Simulation summary

| Compound | Space group | Theory | Result |
|---|---|---|---|
| Zr₂SnSe₆ | P-31m | r2SCAN+D3(BJ) | unit cell volume (9 atoms) 234.9 Å³ |
| Ge₃Sn₄ | P-3m1 | DFT-PBEsol | unit cell volume (Z = 1) 169.1 Å³ |
| LuThAl₆ | P-6m2 | DFT-PBEsol | unit cell volume (8 atoms) 157.2 Å³ |
| GeSnO4 | P63mc | MACE-MPA-0 (machine-learned potential) | unit cell volume (12 atoms) 306.3 Å³ |